DFT results

When O6SbTaTi (P-1) is calculated with r2SCAN meta-GGA, the net magnetisation per formula unit is 0.00 μB.

When SiTe4Ti (Cmc2_1) is calculated with r2SCAN+rVV10, the net magnetic moment is 0.00 μB/formula unit.